With r2SCAN meta-GGA, we obtain for Zr$_{4}$InC$_{2}$Bi (P$\bar{6}$m2, hexagonal) a unscreened plasma energy of free electrons of 4.17 eV, a least unscreened plasma energy over polarisations of 1.88 eV, a lowest plasmon of 16.03 eV, a sunlight absorbed by an opaque piece of 43 %, a daylight through a 10 nm film of 27 % and a width of hyperbolic range of 0.00 eV.
Calculations on holes in YCd$_{4}$O(BO$_{3}$)$_{3}$ (Cm, monoclinic) with r2SCAN with spin–orbit coupling yield a Seebeck coefficient at 900 K (doping 1e+18 per cm³) of 789 μV/K, a Seebeck coefficient at 900 K (doping 1e+19 per cm³) of 590 μV/K, a Seebeck coefficient at 900 K (doping 1e+20 per cm³) of 393 μV/K and a Seebeck coefficient at 900 K (doping 1e+21 per cm³) of 200 μV/K.
Calculations on Tl$_{2}$TiO$_{3}$ (Pnma, orthorhombic) with r2SCAN meta-GGA yield a field gradient Vzz (Ti) of -1.95 ×10²¹ V/m², a field gradient's asymmetry (Ti) of 0.80, a quadrupole coupling size (Ti) of 11.6 MHz and a highest NQR line (Ti) of 2.32 MHz.
With GGA-PBEsol, we obtain for LaInSi2 (P-3m1) a lowest optical phonon at the zone centre (negative if imaginary) of 60.30 cm⁻¹.
Calculations on TiC(100) (Fm$\bar{3}$m) on top of Ag$_{2}$F(01$\bar{1}$1) (P$\bar{3}$m1) with r2SCAN+rVV10 yield a work of separation of 1.93 J/m², a shortest distance across of 2.13 Å and a contact potential of -0.16 eV.
With SCAN, we obtain for BaRaPb2F8 (P4/mmm) (remark: doubtful: it includes the strain energy of another functional's geometry) a formation energy of -3.35 eV per atom.
Calculations on K6Na3AlSb4 (P63/mmc) with r2SCAN+rVV10 shifted to the HSE06 gap yield a refractive index at long wavelengths of 2.60, an electronic permittivity of 6.78, a refractive index at 589 nm of 3.46, a birefringence at long wavelengths of 0.277, a birefringence at 589 nm of 0.623 and an onset of direct absorption at 1 per μm of 1.61 eV.
Calculations on monoclinic Y$_{2}$WO$_{6}$ with r2SCAN meta-GGA (remark: without LO-TO splitting) yield a highest zone-center phonon of 837 cm⁻¹.